DFT results

monazite lanthanum chromate(V); r2SCAN+U; pressure coefficient of the band gap dE_g/dP: 5.0 meV/GPa; computed ∂E<sub>g</sub>/∂(ln V): -0.52 eV; logarithmic derivative of the magnetic moment with respect to volume: 0.23; bulk modulus of elasticity: 105 GPa
BaSnO<sub>2</sub> (P2<sub>1</sub>/c); DFT-r2SCAN; pressure coefficient of the band gap dE_g/dP: -42.3 meV/GPa; computed ∂E<sub>g</sub>/∂(ln V): 2.18 eV; computed derivative of the smallest direct gap with respect to ln V: 1.76 eV; bulk modulus of elasticity: 51.7 GPa
C<sub>8</sub>H<sub>8</sub>Ag<sub>2</sub>N<sub>6</sub>O<sub>11</sub>Zn (P-1); r2SCAN+rVV10; pressure coefficient of the band gap dE_g/dP: -40.7 meV/GPa; computed ∂E<sub>g</sub>/∂(ln V): 1.23 eV; computed derivative of the smallest direct gap with respect to ln V: 1.18 eV; bulk modulus of elasticity: 30.4 GPa
C18H17Cl2NO5 (P1); r2SCAN+rVV10; pressure coefficient of the band gap dE_g/dP: -218 meV/GPa; computed ∂E<sub>g</sub>/∂(ln V): 2.49 eV; computed derivative of the smallest direct gap with respect to ln V: 2.49 eV; bulk modulus of elasticity: 11.4 GPa
Mg<sub>6</sub>ZnFeO<sub>8</sub> (Cmmm); r2SCAN+U; pressure coefficient of the band gap dE_g/dP: 32.7 meV/GPa; computed ∂E<sub>g</sub>/∂(ln V): -5.62 eV; logarithmic derivative of the magnetic moment with respect to volume: 0.08; bulk modulus of elasticity: 172 GPa
K2Si4O9 (P-1); DFT-r2SCAN; pressure coefficient of the band gap dE_g/dP: 108 meV/GPa; computed ∂E<sub>g</sub>/∂(ln V): -2.55 eV; computed derivative of the smallest direct gap with respect to ln V: -2.69 eV; bulk modulus of elasticity: 23.5 GPa
Cu2SO4 (C2/c); DFT-r2SCAN; pressure coefficient of the band gap dE_g/dP: -91.3 meV/GPa; computed ∂E<sub>g</sub>/∂(ln V): 2.45 eV; computed derivative of the smallest direct gap with respect to ln V: 2.48 eV; bulk modulus of elasticity: 26.8 GPa
C<sub>5</sub>H<sub>7</sub>BrO<sub>2</sub>Pd (P-1); r2SCAN+rVV10; pressure coefficient of the band gap dE_g/dP: -99.4 meV/GPa; computed ∂E<sub>g</sub>/∂(ln V): 1.23 eV; computed derivative of the smallest direct gap with respect to ln V: 0.90 eV; bulk modulus of elasticity: 12.4 GPa